| Compound | Space group | Method | Result |
|---|---|---|---|
| RbLi(BH₄)₂ | Cmc2₁, orthorhombic | r2SCAN | Vzz at the Rb nucleus 0.46 ×10²¹ V/m²; η of the EFG at Rb 0.03; magnitude of the Rb quadrupole coupling constant 1.48 MHz; highest Rb NQR frequency 0.739 MHz; Vzz at the Li nucleus 0.044 ×10²¹ V/m²; η of the EFG at Li 0.96 |
| RhGaAl | I4mm, tetragonal | r2SCAN | Vzz at the Al nucleus -1.02 ×10²¹ V/m²; η of the EFG at Al 0.00; magnitude of the Al quadrupole coupling constant 3.61 MHz; highest Al NQR frequency 1.08 MHz |
| Pr₃SbO₇ | Cmcm, orthorhombic | r2SCAN | Vzz at the Sb nucleus 11.9 ×10²¹ V/m²; η of the EFG at Sb 0.09; magnitude of the Sb quadrupole coupling constant 157 MHz; highest Sb NQR frequency 47.0 MHz |
| EuAg₄In₈ | I4/mmm, tetragonal | r2SCAN | Vzz at the Ag nucleus -1.75 ×10²¹ V/m²; η of the EFG at Ag 0.37 |
| Na3Mn(BO3)(PO4) | P21/m | r2SCAN+U | Vzz at the Mn nucleus 3.17 ×10²¹ V/m²; η of the EFG at Mn 0.76; magnitude of the Mn quadrupole coupling constant 25.3 MHz; highest Mn NQR frequency 6.95 MHz; Vzz at the B nucleus 2.59 ×10²¹ V/m²; η of the EFG at B 0.40 |
| Rb2Cd(SeO3)2 | R-3m | r2SCAN | Vzz at the Se nucleus -33.6 ×10²¹ V/m²; η of the EFG at Se 0.00; Vzz at the O nucleus 13.3 ×10²¹ V/m²; η of the EFG at O 0.16; magnitude of the O quadrupole coupling constant 8.22 MHz; highest O NQR frequency 2.45 MHz |
| La₂CoPt₃Si₄ | P-4m2, tetragonal | r2SCAN | Vzz at the La nucleus 4.69 ×10²¹ V/m²; magnitude of the La quadrupole coupling constant 23.3 MHz; highest La NQR frequency 5.00 MHz; Vzz at the Co nucleus -3.33 ×10²¹ V/m²; η of the EFG at Co 0.00 |
| Ti₆RhAu | Pm-3, cubic | r2SCAN | Vzz at the Ti nucleus 4.64 ×10²¹ V/m²; η of the EFG at Ti 0.36; magnitude of the Ti quadrupole coupling constant 27.7 MHz; highest Ti NQR frequency 5.86 MHz; Vzz at the Rh nucleus 0.51 ×10²¹ V/m²; η of the EFG at Rh 0.53 |
| SrSnV2O8 | P-3m1 | r2SCAN | Vzz at the Sr nucleus -10.5 ×10²¹ V/m²; η of the EFG at Sr 0.00; magnitude of the Sr quadrupole coupling constant 77.4 MHz; highest Sr NQR frequency 12.9 MHz; Vzz at the Sn nucleus -5.31 ×10²¹ V/m²; η of the EFG at Sn 0.00 |
| HfZr₂Ni₄Bi₂Sb₂ | I-42m, tetragonal | r2SCAN | Vzz at the Bi nucleus -26.3 ×10²¹ V/m²; η of the EFG at Bi 0.64; magnitude of the Bi quadrupole coupling constant 268 MHz; highest Bi NQR frequency 43.2 MHz; Vzz at the Sb nucleus -6.67 ×10²¹ V/m²; η of the EFG at Sb 0.94 |
| HfS₂ (hafnium disulphide) | R-3m, rhombohedral | r2SCAN+rVV10 | Vzz at the Hf nucleus -1.32 ×10²¹ V/m²; η of the EFG at Hf 0.00; magnitude of the Hf quadrupole coupling constant 107 MHz; highest Hf NQR frequency 23.0 MHz |
| KAgCd₂Br₆ | C2/c, monoclinic | r2SCAN+rVV10 | Vzz at the K nucleus -1.29 ×10²¹ V/m²; η of the EFG at K 0.32; magnitude of the K quadrupole coupling constant 1.88 MHz; highest K NQR frequency 0.957 MHz; Vzz at the Ag nucleus -9.53 ×10²¹ V/m²; η of the EFG at Ag 0.20 |
| KMnH2BP2O9 | P21/c | r2SCAN+U | Vzz at the K nucleus -2.48 ×10²¹ V/m²; η of the EFG at K 0.89; magnitude of the K quadrupole coupling constant 3.62 MHz; highest K NQR frequency 2.03 MHz; Vzz at the Mn nucleus -1.41 ×10²¹ V/m²; η of the EFG at Mn 0.79 |
| BiMnO₄ | Cmcm, orthorhombic | r2SCAN+U | Vzz at the Bi nucleus -16.5 ×10²¹ V/m²; η of the EFG at Bi 0.13; magnitude of the Bi quadrupole coupling constant 169 MHz; highest Bi NQR frequency 28.1 MHz; Vzz at the Mn nucleus -0.82 ×10²¹ V/m²; η of the EFG at Mn 0.50 |
| Ba2CaV2Si4O14 | P1 | r2SCAN+U | Vzz at the Ca nucleus -4.17 ×10²¹ V/m²; η of the EFG at Ca 0.84; magnitude of the Ca quadrupole coupling constant 4.11 MHz; highest Ca NQR frequency 0.814 MHz |
| Sc₂Pd₈Au | C2/m, monoclinic | r2SCAN | Vzz at the Sc nucleus 0.86 ×10²¹ V/m²; η of the EFG at Sc 0.39; magnitude of the Sc quadrupole coupling constant 4.57 MHz; highest Sc NQR frequency 0.963 MHz |
| parakeldyshite (Na₂ZrSi₂O₇) | P-1, triclinic | r2SCAN | Vzz at the Zr nucleus 4.10 ×10²¹ V/m²; η of the EFG at Zr 0.98; magnitude of the Zr quadrupole coupling constant 17.5 MHz; highest Zr NQR frequency 4.63 MHz |
| UTeI | Pmmn | r2SCAN+rVV10 | Vzz at the Te nucleus 1.98 ×10²¹ V/m²; η of the EFG at Te 0.01; Vzz at the I nucleus -10.7 ×10²¹ V/m²; η of the EFG at I 0.29; magnitude of the I quadrupole coupling constant 178 MHz; highest I NQR frequency 52.5 MHz |
| Ni(O2)2F2 | Pca21 | r2SCAN+rVV10 | Vzz at the Ni nucleus -5.03 ×10²¹ V/m²; η of the EFG at Ni 0.23; magnitude of the Ni quadrupole coupling constant 19.7 MHz; highest Ni NQR frequency 9.95 MHz |
| V₅Fe₆Zn | Immm, orthorhombic | r2SCAN | Vzz at the Zn nucleus 0.58 ×10²¹ V/m²; η of the EFG at Zn 0.56; magnitude of the Zn quadrupole coupling constant 1.71 MHz; highest Zn NQR frequency 0.486 MHz |
| RaSrBiI | R3m, rhombohedral | r2SCAN+rVV10 | Vzz at the Bi nucleus 11.9 ×10²¹ V/m²; η of the EFG at Bi 0.00; magnitude of the Bi quadrupole coupling constant 121 MHz; highest Bi NQR frequency 20.2 MHz; Vzz at the I nucleus -5.83 ×10²¹ V/m²; η of the EFG at I 0.00 |
| YCoIrB₂ | I-4m2, tetragonal | r2SCAN | Vzz at the B nucleus 1.01 ×10²¹ V/m²; η of the EFG at B 0.39; magnitude of the B quadrupole coupling constant 0.990 MHz; highest B NQR frequency 0.508 MHz |
| Y₂SnP | R-3m, rhombohedral | r2SCAN+rVV10 | Vzz at the Y nucleus -0.42 ×10²¹ V/m²; η of the EFG at Y 0.00; Vzz at the Sn nucleus -29.9 ×10²¹ V/m²; η of the EFG at Sn 0.00; Vzz at the P nucleus -0.02 ×10²¹ V/m² |
| Au₅GaSn | P4/mmm, tetragonal | r2SCAN | Vzz at the Ga nucleus 0.76 ×10²¹ V/m²; η of the EFG at Ga 0.00; magnitude of the Ga quadrupole coupling constant 3.15 MHz; highest Ga NQR frequency 1.58 MHz; Vzz at the Sn nucleus 6.57 ×10²¹ V/m²; η of the EFG at Sn 0.00 |
| C₁₆H₁₃FN₂O₆ | P2₁, monoclinic | r2SCAN+rVV10 | Vzz at the F nucleus 28.9 ×10²¹ V/m²; η of the EFG at F 0.11 |
| Y6P2Te3S | C2/m | r2SCAN+rVV10 | Vzz at the P nucleus -0.16 ×10²¹ V/m²; η of the EFG at P 0.64; Vzz at the S nucleus 0.42 ×10²¹ V/m²; η of the EFG at S 0.77; magnitude of the S quadrupole coupling constant 0.707 MHz; highest S NQR frequency 0.387 MHz |
| La₅Ru₂Ag₂ | Cmce, orthorhombic | r2SCAN | Vzz at the Ru nucleus 3.05 ×10²¹ V/m²; η of the EFG at Ru 0.95; magnitude of the Ru quadrupole coupling constant 33.9 MHz; highest Ru NQR frequency 9.04 MHz; Vzz at the Ag nucleus 2.67 ×10²¹ V/m²; η of the EFG at Ag 0.77 |
| Cs₆NiSi₂S₈ | P-1, triclinic | r2SCAN+rVV10 | Vzz at the Ni nucleus -17.6 ×10²¹ V/m²; η of the EFG at Ni 0.04; magnitude of the Ni quadrupole coupling constant 68.7 MHz; highest Ni NQR frequency 34.4 MHz; Vzz at the Si nucleus 1.79 ×10²¹ V/m²; η of the EFG at Si 0.28 |
| MgZr₂TiC | P4/mmm, tetragonal | r2SCAN | Vzz at the C nucleus -0.31 ×10²¹ V/m²; η of the EFG at C 0.00 |
| MnAu₈Al₂ | P-1, triclinic | r2SCAN | Vzz at the Mn nucleus 5.22 ×10²¹ V/m²; η of the EFG at Mn 0.19; magnitude of the Mn quadrupole coupling constant 41.6 MHz; highest Mn NQR frequency 12.4 MHz; Vzz at the Al nucleus -0.85 ×10²¹ V/m²; η of the EFG at Al 0.77 |
| KErP₄O₁₂ | P2₁, monoclinic | r2SCAN | Vzz at the K nucleus 2.57 ×10²¹ V/m²; η of the EFG at K 0.76; magnitude of the K quadrupole coupling constant 3.75 MHz; highest K NQR frequency 2.04 MHz |
| La2MgAg3Zn4 | P-4m2 | r2SCAN | Vzz at the La nucleus 5.27 ×10²¹ V/m²; η of the EFG at La 0.47; magnitude of the La quadrupole coupling constant 26.2 MHz; highest La NQR frequency 5.49 MHz; Vzz at the Mg nucleus -1.11 ×10²¹ V/m²; η of the EFG at Mg 0.00 |